DFT results

| compound | symmetry | theory | result |
|---|---|---|---|
| Pd4Pt4Zn | I4/mmm, No. 139 | PBEsol | unit-cell volume (Z = 2) 262.6 Å³; volume per atom 14.59 Å³ |
| Au2LaNi | Cmcm, No. 63 | r²SCAN+rVV10 | unit-cell volume 310.2 Å³; number of formula units Z 4 |